With HSE06, we obtain for GaCuBeSe3 (No. 8) a unit cell volume (Z = 2) of 244.0 Å³. With r²SCAN+rVV10, we obtain for Cu4SO4Te (No. 1) a unit cell volume of 258.0 Å³ and a number of formula units Z of 2. Calculations on NaH (sodium hydride) (No. 194) with r2SCAN yield a unit cell volume of 65.96 Å³ and a number of formula units Z of 2. With PBEsol, we obtain for CdPb3Te4 (No. 74) a unit cell volume of 1021 Å³, a number of atoms in the cell of 32 and a volume per atom of 31.90 Å³. With SevenNet-0 (machine-learned potential), we obtain for Ir3TaO8 (No. 148) a unit cell volume (hexagonal axes, Z = 3) of 373.6 Å³. Calculations on Nb2O4BrCl (Pmn21) with r²SCAN+rVV10 yield a unit cell volume of 265.6 Å³, a number of formula units Z of 2 and a volume per atom of 16.60 Å³. With r2SCAN, we obtain for RbCON4H (No. 2) a unit cell volume of 224.0 Å³ and a number of atoms in the cell of 16. Calculations on MoTi (No. 221) with r2SCAN yield a unit cell volume (2 atoms) of 31.36 Å³ and a volume per atom of 15.68 Å³. Calculations on K2CaC2O6 (No. 166) with revPBE+D3 yield a unit cell volume (hexagonal axes, 33 atoms) of 464.6 Å³. Calculations on SrPdPtBi2 (P21/m) with r²SCAN+rVV10 yield a unit cell volume (Z = 2) of 251.9 Å³ and a volume per atom of 25.19 Å³. With LDA, we obtain for Zn2STe (No. 156) a unit cell volume of 270.7 Å³ and a number of formula units Z of 3. Calculations on K2Se (Pnma) with MS-B86bl yield a unit cell volume of 443.6 Å³ and a number of formula units Z of 4. With HSE06, we obtain for B4NP2As (No. 6) a unit cell volume (8 atoms) of 83.93 Å³ and a volume per atom of 10.49 Å³. Calculations on FeMg3O4 (No. 221) with r²SCAN+U yield a unit cell volume (8 atoms) of 76.48 Å³ and a volume per atom of 9.560 Å³. Calculations on Cr3Si-type PtTa3 with MACE-MPA-0 (machine-learned potential) yield a unit cell volume (Z = 2) of 136.7 Å³. With r2SCAN, we obtain for ZrHf7O16 (No. 119) a unit cell volume of 533.8 Å³ and a number of formula units Z of 2. Calculations on GaS (gallium(II) sulfide) (No. 187) with PBE+D3(BJ) yield a unit cell volume (8 atoms) of 171.1 Å³. Calculations on Pd2HfIn (Fm-3m) with BEEF-vdW yield a unit cell volume (Z = 4) of 291.2 Å³. With r²SCAN+rVV10, we obtain for Bi15NdSbOSe10 (No. 6) a unit cell volume (Z = 1) of 860.4 Å³. Calculations on SnMn2Rb3Cl9 (No. 164) with r²SCAN+U+rVV10 yield a unit cell volume (Z = 1) of 418.5 Å³. Calculations on BiSbSeTe2 (C2/m) with r²SCAN+D3(BJ) yield a unit cell volume of 639.9 Å³, a number of formula units Z of 4 and a volume per atom of 31.99 Å³. Calculations on AuCuZr8Hf2 (No. 139) with r²SCAN+SOC yield a unit cell volume (Z = 2) of 518.9 Å³. With LDA, we obtain for In3PAs2 (No. 156) a unit cell volume (6 atoms) of 158.3 Å³. Calculations on Cd2Co6CN (No. 123) with PBE yield a unit cell volume of 113.9 Å³, a number of atoms in the cell of 10 and a volume per atom of 11.39 Å³. Calculations on AlPd4Ni (No. 65) with r2SCAN yield a unit cell volume (Z = 2) of 166.8 Å³. Calculations on Zn2AgMgS4 (No. 40) with PET-OMat-S (machine-learned potential) yield a unit cell volume (32 atoms) of 694.9 Å³ and a volume per atom of 21.71 Å³. Calculations on Ni6GeSi (No. 123) with r²SCAN+rVV10 yield a unit cell volume of 84.80 Å³ and a number of formula units Z of 1. With PBEsol, we obtain for Sn4AuCuNi2 (No. 164) a unit cell volume (8 atoms) of 146.5 Å³. With r2SCAN, we obtain for Cu2InBS4 (I-42m) a unit cell volume (16 atoms) of 275.7 Å³. With r2SCAN, we obtain for Sr2Zn3O5 (Immm) a unit cell volume (20 atoms) of 258.3 Å³ and a volume per atom of 12.91 Å³. Calculations on α-sodium iridate with RPBE yield a unit cell volume of 292.3 Å³ and a number of formula units Z of 4. With r2SCAN, we obtain for Ta4Sr5O15 (No. 165) a unit cell volume of 639.8 Å³, a number of formula units Z of 2 and a volume per atom of 13.33 Å³.